Computed values

PET-OMAD-S (machine-learned potential) predicts that Nb2CN in Imma has a conventional cell volume of 346.4 Å³ and a number of atoms in the cell of 32.
r2SCAN+rVV10 gives BiAlTe3 in P21/m a unit cell volume of 347.6 Å³ and a number of atoms in the cell of 10.
rev-vdW-DF2 predicts that CrPSe4 in C2/m has a volume of the unit cell (Z = 4) of 555.7 Å³ and a volume per atom of 23.16 Å³.
DFT (PBE) predicts that MgI2O6 in #4 has a volume of the conventional unit cell (18 atoms) of 283.5 Å³.
r2SCAN meta-GGA gives Au3Ga2Sn in Pmma a volume of the unit cell (12 atoms) of 245.5 Å³ and a volume per atom of 20.46 Å³.
MACE-MPA-0 (machine-learned potential) predicts that the Ta-Nb-Ru compound TaNbRu2 in #123 has a unit cell volume of 64.91 Å³ and a number of formula units Z of 1.
r2SCANh predicts that the lanthanum lutetium selenide LaLuSe3 in #63 has a unit cell volume of 535.2 Å³ and a number of formula units Z of 4.
SCAN+rVV10 gives the Mo-Ni-Al compound MoNi2Al in #123 a cell volume V of 48.24 Å³ and a number of formula units Z of 1.
r2SCAN meta-GGA predicts that the europium manganese boride EuMnB4 in #65 has a volume of the conventional unit cell (Z = 4) of 242.9 Å³.
HSE06 hybrid DFT gives the K-Mg-Bi compound KMgBi in #129 a unit-cell volume of 189.9 Å³, a number of atoms in the cell of 6 and a volume per atom of 31.65 Å³.
r2SCAN+rVV10 predicts that FrAcPo2 in #166 has a unit cell volume (hexagonal axes, 12 atoms) of 590.5 Å³.
DFT (PBEsol) predicts that the Pt-Rh-Al compound PtRhAl2 in #139 has a cell volume (Z = 2) of 109.6 Å³.
r2SCAN meta-GGA predicts that Mn2AgAl in Fm-3m has a unit cell volume (Z = 4) of 254.4 Å³.
r2SCAN+U predicts that Fe2Te4O11 in #14 has a cell volume V of 984.0 Å³, a number of formula units Z of 4 and a volume per atom of 14.47 Å³.
r2SCAN+rVV10 gives the molybdenum sulfide Mo3S7 in #63 a unit-cell volume (40 atoms) of 822.0 Å³ and a volume per atom of 20.55 Å³.
DFT (PBEsol) predicts that CdAl2O4 in P-42m has a unit-cell volume of 91.96 Å³ and a number of atoms in the cell of 7.
r2SCAN+SOC gives Sr2MgAl3 in Cm a cell volume V (12 atoms) of 322.5 Å³.
r2SCAN+rVV10 predicts that the bismuth scandium selenide BiScSe3 in #62 has a unit cell volume of 530.0 Å³ and a number of formula units Z of 4.
r2SCAN meta-GGA gives the zirconium tungsten titanium silicide ZrW2TiSi4 in #25 a conventional cell volume (8 atoms) of 124.8 Å³.
DFT (PBEsol) predicts that rutile SnO2 in P42/mnm has a volume of the conventional unit cell (6 atoms) of 73.06 Å³.
MACE-MPA-0 (machine-learned potential) predicts that AlB5N6 in C2 has a cell volume V of 159.4 Å³ and a number of atoms in the cell of 24.
SevenNet-l3i5 (machine-learned potential) gives GaAlB2N4 in #8 a unit-cell volume of 134.8 Å³, a number of formula units Z of 2 and a volume per atom of 8.428 Å³.
r2SCAN meta-GGA gives the Nb-Cr-Pt compound NbCrPt2 in #123 a cell volume V (Z = 1) of 60.84 Å³.
DFT (PBEsol) predicts that the hafnium tantalum niobium carbide HfTa2NbC4 in #25 has a volume of the unit cell of 89.89 Å³, a number of formula units Z of 1 and a volume per atom of 11.24 Å³.